[EAM (force field)] Mo3Al5 [P4/mmm]: conventional cell volume (Z = 1) = 138.0 Å³
[r2SCAN meta-GGA] orthorhombic TlCu2Br3 [Cmcm, #63]: conventional cell volume (24 atoms) = 653.8 Å³
[r2SCAN meta-GGA] tetragonal Mn5Pt5Sb4 [I-4, #82]: conventional cell volume = 595.3 Å³, number of formula units Z = 2, volume per atom = 21.26 Å³
[DFT-LDA] tetragonal ZrAuGe2 [P4/mmm, #123]: conventional cell volume = 68.07 Å³, number of formula units Z = 1
[RPBE] 3C-silver: conventional cell volume (4 atoms) = 75.86 Å³
[HSE06 hybrid DFT] monoclinic GaAl4Sb5 [Cm, #8]: conventional cell volume = 585.5 Å³, number of formula units Z = 2, volume per atom = 29.27 Å³
[r2SCAN+rVV10] monoclinic K5V3F20 [C2/m, #12]: conventional cell volume = 825.4 Å³, number of formula units Z = 2
[DFT (PBEsol)] tetragonal BaPd2SnSb [P4/nmm, #129]: conventional cell volume (Z = 2) = 235.5 Å³
[DFT (PBEsol)] rhombohedral Ga7P2Bi2Sb3 [R3m, #160]: conventional cell volume (hexagonal axes, 42 atoms) = 1128 Å³
[r2SCAN meta-GGA] rhombohedral ThPaO4 [R-3m, #166]: conventional cell volume (hexagonal axes) = 255.1 Å³, number of atoms in the cell = 18
[r2SCAN meta-GGA] gamma-bismuth tungstate: conventional cell volume (36 atoms) = 499.3 Å³
[DFT-LDA] trigonal GaAl2N3 [P3m1, #156]: conventional cell volume = 63.14 Å³, number of formula units Z = 1, volume per atom = 10.52 Å³
[r2SCAN meta-GGA] trigonal Al2Cr2S5 [P-3m1, #164]: conventional cell volume = 175.8 Å³, number of formula units Z = 1
[DFT-LDA] ScTe2 [P-1]: conventional cell volume = 167.5 Å³, number of atoms in the cell = 6, volume per atom = 27.91 Å³
[r2SCAN meta-GGA] tetragonal Zr4MoGa [P4/mcc, #124]: conventional cell volume (12 atoms) = 248.1 Å³
[DFT (PBEsol)] orthorhombic NaScHf2O6 [Pmm2, #25]: conventional cell volume (Z = 1) = 133.9 Å³
[r2SCAN meta-GGA] monoclinic Ca4Cu2Au5 [P2/m, #10]: conventional cell volume = 241.2 Å³, number of atoms in the cell = 11
[MACE-MPA-0 (machine-learned potential)] rhombohedral ZrW2CrC4 [R3m, #160]: conventional cell volume (hexagonal axes, Z = 3) = 250.0 Å³
[r2SCAN+rVV10] rhombohedral ordered HgSe0.8S0.2 [R3m, #160]: conventional cell volume (hexagonal axes, 30 atoms) = 849.0 Å³
[r2SCAN meta-GGA] UIr3B2 [P6/mmm]: conventional cell volume (Z = 1) = 81.12 Å³, volume per atom = 13.52 Å³
[mBEEF] monoclinic Ti2Nb4N3 [Cm, #8]: conventional cell volume = 230.7 Å³, number of atoms in the cell = 18
[PBE+U] CaCrFeO4 [Pmmn]: conventional cell volume (28 atoms) = 345.8 Å³, volume per atom = 12.35 Å³
[DFT (PBEsol)] monoclinic Nb3W3Co6Ag [Cm, #8]: conventional cell volume = 346.8 Å³, number of atoms in the cell = 26, volume per atom = 13.34 Å³
[r2SCAN meta-GGA] orthorhombic KZnZrF7 [Cmcm, #63]: conventional cell volume = 562.4 Å³, number of formula units Z = 4
[HSE12] monoclinic SrCaCuAl [Cm, #8]: conventional cell volume (8 atoms) = 260.1 Å³
[PET-OMAD-S (machine-learned potential)] rhombohedral In5BAlN7 [R3m, #160]: conventional cell volume (hexagonal axes, Z = 3) = 460.1 Å³
[DFT (PBEsol)] cubic NbGe [P2_13, #198]: conventional cell volume = 132.6 Å³, number of formula units Z = 4
[PET-MAD-S 1.6 (machine-learned potential)] wurtzite BeO [P63mc]: conventional cell volume (4 atoms) = 27.39 Å³
[r2SCAN meta-GGA] triclinic Mg2Zn4Ga3 [P-1, #2]: conventional cell volume (9 atoms) = 151.4 Å³
[PET-MAD-S 1.6 (machine-learned potential)] orthorhombic ScCdSn [Cmcm, #63]: conventional cell volume (Z = 4) = 262.2 Å³
[PET-OMAD-S (machine-learned potential)] rhombohedral ZrAgTeSe [R3m, #160]: conventional cell volume (hexagonal axes, 12 atoms) = 274.7 Å³
[DFT (PBEsol)] cubic PdP2 (palladium diphosphide) [Pa-3, #205]: conventional cell volume (12 atoms) = 184.6 Å³